First-principles data

We ran derived from the RPA on formation and cohesion (on r2SCAN's orbitals) on YLa3O6 in #148 and found that its formation energy per oxygen atom in the random phase approximation is -6.12 eV.